First-principles data

SrPdSn6 (Amm2), 119Sn Mössbauer spectrum by r2SCAN -> ⟨δ⟩ relative to CaSnO3 or SnO2 2.51 mm/s